compound & symmetry & system & functional & remark & result \\
\hline
Cd4ZnSe5 & R3m & - & GGA-PBEsol & - & V/N 26.9 Å3/atom \\
SrMgAgIn2 & Imm2 & - & r2SCAN meta-GGA & - & unscreened free-carrier plasma energy ħω_p 5.36 eV; lowest bare plasma energy over all polarisations 5.20 eV; first (lowest) plasmon energy 10.75 eV; quasi-static Q_LSPR (−ε1/ε2) at 633 nm 0.12; solar-weighted absorptance of an optically thick sample 38 %; visible light transmittance of a 10 nm film 26 % \\
Th2Mn6NiPtP24 & R-3 & - & r2SCAN meta-GGA & - & volumetric mass density 6.01 g/cm³; energy relative to competing phases 45 meV per atom; cohesive energy of the solid 4.17 eV/atom \\
CaLaMgNbO6 & Cm & - & r2SCAN meta-GGA & - & most intense Raman peak 99 cm^-1; Raman peak area percent (strongest line) 22; scattering efficiency of the strongest Raman-active phonon 190 ×10⁻⁹ per cm per sr; total Raman scattering efficiency 860 ×10⁻⁹ per cm per sr; mean optical dielectric constant 4.36 \\
ScPdCoIn & F-43m & - & GGA-PBEsol & - & lowest Γ-point phonon frequency excluding acoustic modes (imaginary reported as negative) 140.3 cm^-1 \\
RbTl2TiBr6 & P-1 & - & r2SCAN+U+rVV10 & - & magnitude of the Ti spin magnetic moment with spin-orbit coupling 0.88 μ_B; total spin moment M_spin with spin–orbit coupling (SOC) 1.00 μB per formula unit \\
CaMgAg4 & C2/m & - & r2SCAN meta-GGA & - & real permittivity ε′ at 633 nm -14; ε″(633 nm) 8.2 \\
Pnnm In4Se3(010) on Fd-3m Ge(100) & - & - & r2SCAN+rVV10 & - & work of interfacial separation 0.825 J m-2; d_min (film–substrate) 2.55 Å; potential step due to the interface dipole -0.0345 eV \\
CoAu2Al2 & I4/mmm & - & EAM (force field) & - & G_VRH 28.73 GPa; E_VRH 79.40 GPa; C11 170.7 GPa; C12 86.39 GPa; C13 98.11 GPa; C33 117.3 GPa \\
BaCuSeF & P4/nmm & Se vacancy & r2SCAN with HSE06 band edges & - & ZPL (e⁻ capture at q = +2) 1.51 eV; relaxation energy for electron capture in charge state +2 0.51 eV; mean energy of the phonons coupled to electron capture by a center of charge +2 15 meV; lower bound to the Huang-Rhys S factor for electron capture at a centre in charge state +2 33.1; classical barrier for nonradiative electron capture in the +2 charge state 0.50 eV; emission peak energy for radiative electron capture in charge state +2 1.00 eV \\
In3AlSb4 & I-42m & at T = 300 K & r2SCAN+rVV10 & - & Λ_median of heat-carrying phonons 310 nm; median vg of heat-carrying phonons 2.0 km s⁻¹; median lifetime of the phonons responsible for heat conduction 180 ps \\
Ca5Pt2In & I4/mcm & - & r2SCAN meta-GGA & metallic, and in good metals electrons carry most of the heat & bulk-to-shear modulus ratio 1.95; longitudinal sound velocity vL 3.66 km s⁻¹; vt 2.02 km s⁻¹; Debye velocity 2.25 km s⁻¹; Debye temperature (ΘD) 221 K; minimum lattice thermal conductivity 0.47 W/mK \\
LaNi2B2C & I4/mmm & - & r2SCAN meta-GGA & - & La-site Vzz 11.4 ×10²¹ V/m²; asymmetry parameter of the electric field gradient at La 0.00; La quadrupolar coupling magnitude 56.8 MHz; highest nuclear quadrupole resonance frequency of lanthanum 12.2 MHz; Ni-site Vzz 3.60 ×10²¹ V/m²; asymmetry parameter of the electric field gradient at Ni 0.00 \\
La2MgPt3P4 & P-4m2 & - & r2SCAN meta-GGA & - & nearest-neighbour bond length d(Pt–P) 2.41 Å; nearest-neighbour bond length d(Mg–P) 2.58 Å; nearest-neighbour bond length d(La–P) 3.19 Å \\
RbMnF4·H2O & C2/c & (101) surface, ending in Rb over FH, from the bulk band edges & HSE06 hybrid DFT & - & surface electron affinity χ 3.16 eV \\
Sn3SiGe4 & Cm & -1.5% [001] uniaxial strain & PET-OMat-S (machine-learned potential) & - & V/N 27.8 Å3/atom \\
CaZnOSe & P63mc & - & r2SCAN shifted to the HSE06 gap & - & ordinary refractive index at 589 nm 2.33; refractive index for 589 nm light polarised parallel to the c-axis 2.18 \\
TiO2(101) [P42/mnm] on an orthorhombic AlTaO4(001) substrate, coincidence cell 3 & - & - & r2SCAN+rVV10 with HSE06 band edges & - & Ev(film) - Ev(substrate) 0.724 eV; Ec(film) - Ec(substrate) -0.885 eV \\
β-Ca3N2 & - & P on the N site & DD-RSH-CAM & - & ε(+1/0) − Ev 0.55 eV; Ec − ε(+1/0) 1.47 eV \\
GeSO & Cm & - & HSE06 hybrid DFT & doubtful: it includes the strain energy of another functional's geometry & mixing enthalpy with respect to P63mc GeS2 and P63mc GeO2 121.4 meV per atom \\
Ti2VO6 & Pnnm & - & r2SCAN+U & - & splitting between the top valence band and the next same-spin band 1.41 eV \\
BeGeN2 & I-42d & under biaxial strain of +0.8% in the (001) plane & r2SCAN meta-GGA & - & strain energy per atom 1.175 meV per atom; ⟨σ∥⟩ (tension positive) 2.814 GPa \\
Eu2IrGa3 & P63/mmc & - & r2SCAN meta-GGA & - & resistivity–mean free path product along the worst axis 27.9 ×10⁻¹⁶ Ω m² \\
C6H8N2O6 & P-1 & - & r2SCAN+rVV10 shifted to the HSE06 gap & - & energy at which direct absorption first reaches 1 per micrometre 4.42 eV; calculated absorption onset energy minus bandgap 0.19 eV; energy at which direct absorption first reaches 10 per micrometre 5.05 eV; linear absorption coefficient (direct transitions, 589 nm) 0.00 per μm; theoretical maximum power conversion efficiency of a 0.5 μm thick solar cell from direct absorption 0.0 % \\
orthorhombic Ca2Si (0 0 1) surface & - & Ca-terminated, with Si beneath, from the bulk band edges & HSE06 hybrid DFT & - & surface electron affinity χ 1.95 eV \\
Cd2MgCaSe4 & P2/m & - & r2SCAN meta-GGA & doubtful & static k value 27.6 \\
Rb3RuCl7 & P4/mbm & - & r2SCAN+rVV10 & - & Ru-site Vzz 22.3 ×10²¹ V/m²; asymmetry parameter of the electric field gradient at Ru 0.04; Ru quadrupolar coupling magnitude 248 MHz; highest nuclear quadrupole resonance frequency of ruthenium 74.4 MHz \\
LiMgN & Pnma & - & r2SCAN meta-GGA & - & incompressibility K 104 GPa \\
cubic GaN(110)/cubic PbSe(110) interface & - & - & r2SCAN+rVV10 & - & work of interfacial separation 1.26 J m-2; d_min (film–substrate) 2.43 Å; potential step due to the interface dipole 0.62 eV \\
Rb2GeOSe2 & C2/m & - & r2SCAN+rVV10 & - & ΔE(VB1–VB2) 0.00 eV \\
Mg3Ag2Ga & P4/mmm & - & r2SCAN meta-GGA & - & V/N 18.2 Å3/atom \\
VNi5Pt6 & Cmmm & - & r2SCAN meta-GGA & - & formation energy per atom -0.26 eV/atom \\